First-principles data

Bi3Pt3O11 (space group Pn-3) by DFT-HSE06 → calculated band gap 0.00 eV